Calculations on Na3Li3Lu4O9 [No. 11] with HSE06 hybrid DFT yield a net magnetic moment μ of 0.00 Bohr magnetons per atom.

With r2SCAN+U, we obtain for Ca2MnScO6 [P21/c] an unsigned quadrupole coupling constant (QCC) of Mn of 7.18 MHz, a highest ν_NQR(Mn) of 2.09 MHz, a main component Vzz of the EFG tensor at Sc of -0.57 ×10²¹ V/m², a η of the EFG at Sc of 0.92, an unsigned quadrupole coupling constant (QCC) of Sc of 3.01 MHz and a highest ν_NQR(Sc) of 0.587 MHz.

Calculations on Zr6RuSb2 [No. 189] with r2SCAN meta-GGA yield an electronic density of states N(EF) with SO coupling of 0.96 per eV per atom.

Calculations on AuGaCr4S8 [No. 216] with r2SCAN and PBEsol+U yield a maximum thickness-shear electromechanical coupling coefficient k² of 0.3 %, a max. e31,f (clamped film) of 0.13 C/m2 and an energy-harvesting figure of merit FOM_max of 0.15 GPa.

With r2SCAN+rVV10, we obtain for MnAl(201) on cubic GaN(110) (remark: this method failed a lab check: work of separation) an interfacial work of separation of 1.89 J/m2.

With the study of adsorption in BEEF-vdW (on RPBE's structures), we obtain for the (211) Zr2TaSi2 surface [No. 127] a standard deviation of the hydrogen adsorption energy over the BEEF-vdW ensemble of 0.06 eV.

With DFT (PBEsol), we obtain for calcium magnesium silicide (CaMgSi) [No. 186] a bulk modulus K of 49 GPa.

Calculations on Ca5Mn4O9 [Cm] with r2SCAN+U yield an atomic volume of 12.4 Å3/atom.